First-principles data

C5H5Br5 in P21/c was studied in rVV10 (remark: without LO-TO splitting), where its top optical phonon equals 3068 cm-1.